DFT results

r²SCAN shifted to the HSE06 gap + SOC gives Rb2PoCl6 (Fm-3m, cubic) an onset of direct absorption at 10 per μm of 3.32 eV, a direct absorption at 589 nm of 0.00 per μm and an efficiency of an ideal solar cell 0.5 μm thick by direct absorption of 1.8 %.
r²SCAN+rVV10 shifted to the HSE06 gap gives Cs2LiYAt6 (Fm-3m, cubic) an onset of direct absorption at 10 per μm of 3.89 eV, a direct absorption at 589 nm of 0.00 per μm and an efficiency of an ideal solar cell 0.5 μm thick by direct absorption of 0.8 %.
r²SCAN shifted to the HSE06 gap predicts that ZrSnF6 (Fm-3m, cubic) has an onset of direct absorption at 10 per μm of 5.94 eV, a direct absorption at 589 nm of 0.00 per μm and an efficiency of an ideal solar cell 0.5 μm thick by direct absorption of 0.0 %.
r²SCAN shifted to the HSE06 gap + SOC predicts that Rb4BaU3O12 (Im-3m, cubic) has an onset of direct absorption at 10 per μm of 4.07 eV, a direct absorption at 589 nm of 0.00 per μm and an efficiency of an ideal solar cell 0.5 μm thick by direct absorption of 1.2 %.
r²SCAN+rVV10 shifted to the HSE06 gap gives Fr2RbCmCl6 (Fm-3m, cubic) an onset of direct absorption at 10 per μm of 6.19 eV, a direct absorption at 589 nm of 0.00 per μm and an efficiency of an ideal solar cell 0.5 μm thick by direct absorption of 0.0 %.
r²SCAN shifted to the HSE06 gap predicts that Ag3(AsF6)F6 (P-1) has an onset of direct absorption at 10 per μm of 1.70 eV and an efficiency of an ideal solar cell 0.5 μm thick by direct absorption of 26.9 %.
r²SCAN shifted to the HSE06 gap gives Rb2Ag2F7 (P-1) an onset of direct absorption at 10 per μm of 1.23 eV.
r²SCAN shifted to the HSE06 gap predicts that NaLi3Nb4O12 (Im-3, cubic) has an onset of direct absorption at 10 per μm of 4.01 eV, a direct absorption at 589 nm of 0.00 per μm and an efficiency of an ideal solar cell 0.5 μm thick by direct absorption of 0.1 %.
r²SCAN shifted to the HSE06 gap predicts that KSrTbWO6 (F-43m, cubic) has an onset of direct absorption at 10 per μm of 4.56 eV, a direct absorption at 589 nm of 0.00 per μm and an efficiency of an ideal solar cell 0.5 μm thick by direct absorption of 0.0 %.
r²SCAN shifted to the HSE06 gap gives AlF3 (Pm-3m) an onset of direct absorption at 10 per μm of 11.26 eV, a direct absorption at 589 nm of 0.00 per μm and an efficiency of an ideal solar cell 0.5 μm thick by direct absorption of 0.0 %.
r²SCAN shifted to the HSE06 gap gives K6CdF8 (Fm-3m, cubic) an onset of direct absorption at 10 per μm of 8.05 eV, a direct absorption at 589 nm of 0.00 per μm and an efficiency of an ideal solar cell 0.5 μm thick by direct absorption of 0.0 %.
r²SCAN+U shifted to the HSE06 gap gives UTiF6 (Immm) an onset of direct absorption at 10 per μm of 1.71 eV and an efficiency of an ideal solar cell 0.5 μm thick by direct absorption of 14.9 %.